Simulation summary

## Zr2InC MAX phase
r²SCAN results
unit cell volume: 147.3 Å³
number of atoms in the cell: 8
volume per atom: 18.41 Å³